Computed values

Compound  Space group  System  Functional  Result  measured
BN  F-43m, #216  under biaxial strain of +1% in the (111) plane  PBEsol  K_0 360 GPa  unstrained BN (cubic, F-43m): bulk modulus = 369 GPa
Al2Se3  P1, #1  -  HSEsol  formation energy from the elements -1.0 eV per atom  Al2Se3 (phase not stated): formation enthalpy = -135 kcal/mol, or -1.17 eV/atom (298 K)
HfSiC2  R3m, #160  under biaxial strain of +2.4% in the (0001) plane  PBEsol  lowest zone-center optical phonon frequency (negative if imaginary) 136.6 cm^-1; κ_l,avg (300 K) 43.44 W/mK; lattice thermal conductivity κ_⊥ (normal to c) at 300 K 54.35 W/mK; c-axis lattice thermal conductivity at 300 K 21.61 W/mK; isotopically pure lattice thermal conductivity κ_pure at 300 K, averaged over x, y and z 45.14 W/mK  -
BiPdO2Br  P4mm, #99  non-spin-polarized  r2SCAN+rVV10  crystal density 7.10 g/cm³; crystal binding energy relative to isolated atoms 3.64 eV per atom  -
YSiTe  P4/nmm, #129  -  r2SCAN+D4  crystal density 5.53 g/cm³; DOS at the Fermi level 0.486 per eV per atom  -
CrB-type YSi  Cmcm, #63  -  PBEsol  ρ_el-ph (T = 300 K, lowest-resistivity direction) 11.27 uOhm cm; electrical resistivity anisotropy ratio (max/min) 5.97; resistivity due to phonon scattering at 77 K, calculated with Ziman's formula 2.60 uOhm cm; phonon-limited temperature coefficient of resistivity α (300 K) 0.39 % per K; electron momentum relaxation time at 300 K (Drude model) 15.5 fs; Drude plasma frequency ω_p from PBEsol 3.72 eV  -
Lu2NiSn6  Cmmm, #65  -  r2SCAN+rVV10  formation energy from the elements -0.3 eV per atom  -
ZnBe4Se5  I-4m2, #119  temperature: 300, bands: hse06, carriers: holes, doping: 19  derived from HSE06 and from r2SCAN's bands fitted to HSE06's (with spin-orbit coupling)  calculated band gap with SOC 3.27 eV  -
Na4GeO4  P-1, #2  -  r²SCAN  static dielectric constant ε_0 6  -
CsKPb2I6  P4/mmm, #123  -  PET-OMAD-S (machine-learned potential)  lowest zone-center optical phonon frequency (negative if imaginary) -47.62 cm^-1  -
Ag3SI  Pmc2_1, #26  -  rev-vdW-DF2  crystal density 6.99 g/cm³; formation energy with respect to competing phases 33 meV atom⁻¹  Ag3SI (β, Pm-3m): density = 6.86 g/cm³ (single crystal, measured density)
CsBeBN2  Cc, #9  -  r2SCAN+rVV10  atomic volume 14 Å3/atom  -
KNi2TeSe  I4mm, #107  -  r²SCAN  calculated band-gap energy 0.0 eV  -
NiPt2Zn  I4/mmm, #139  -  r²SCAN  maximum atomic magnetic moment μ_max 1.05 μB; net magnetization 0.29 T; modulus of the electron spin polarization P(E_F) 57 %; energy of the lowest non-ferromagnetic order relative to the ferromagnetic state 12 meV per magnetic atom  -
B2 ScCd  Pm-3m  -  r²SCAN  near-Fermi-level density of states (DOS, window half-width ≈ 0.2 eV) 0.835 states/eV per atom; Fermi velocity averaged over the Fermi surface 4.156 10⁵ m/s  -
LiAsTe2  Cc  -  G0W0 with spin-orbit coupling  calculated band-gap energy 0.6 eV  -
H12CuSnN2O6  P-1, #2  under biaxial strain of +1.5% in the (100) plane  rev-vdW-DF2  net magnetic moment μ 0.0 Bohr magnetons per atom  -
NiAs-type PtBi  -  -  r²SCAN  crystal density 14.58 g/cm³; formation energy with respect to competing phases -71 meV atom⁻¹; crystal binding energy relative to isolated atoms 4.26 eV per atom; DOS at the Fermi level 0.44 per eV per atom  -
Hf6PtAs2  P-6, #174  -  r²SCAN  formation energy from the elements -0.8 eV per atom  -
lanarkite-type Pb2O(SeO4)  -  -  HSE06  net magnetic moment μ 0.0 Bohr magnetons per atom  -
K2In7  P-3m1, #164  -  r²SCAN  atomic volume 30 Å3/atom  -
γ-TiAl  -  under biaxial strain of +1.5% in the (001) plane  PBEsol  strain perpendicular to the (001) plane -1.610 %  -
GdLuCo2O6  Pmc2_1, #26  -  r²SCAN  crystal density 8.84 g/cm³; formation energy with respect to competing phases 5 meV atom⁻¹; crystal binding energy relative to isolated atoms 6.05 eV per atom  -
Cd3ZnTeSSe2  Pm  1 + 1 superlattice  Stillinger-Weber (force field)  K_0 57 GPa  -